PBEsol run on PrSbTe (P4/nmm, tetragonal) (remark: other calculations of this phase find no net moment) finished: net moment = 1.91 μB/formula unit
r²SCAN run on NaTi4S8 (F-43m, cubic) finished: net moment = 0.00 μB/formula unit
r2SCAN+rVV10 run on SbTe (P-3m1, trigonal) finished: net moment = 0.00 μB/formula unit
PBE run on Eu3Al2F12 (P-3, trigonal) finished: net moment = 21.00 μB/formula unit